DFT results

We ran r²SCAN on Nb6 Ta1 [I4/mmm] and found that its calculated energy gap including spin-orbit interaction is 0.00 eV.